With r2SCAN with spin-orbit coupling, we obtain for CuAu-I ordered InGaAs2 (P-4m2) a linear spin-splitting coefficient at the conduction band minimum (r2SCAN) of 0.07 eV Å, a r2SCAN Rashba fraction of the CBM spin texture of 0.00 %, a proportion of conduction band edge spin polarization along one axis, r2SCAN meta-GGA of 50 %, an overall single-axis fraction of the CBM spin texture (r2SCAN) of 50 % and a valley splitting at the valence band maximum (r2SCAN) of 0.000 meV.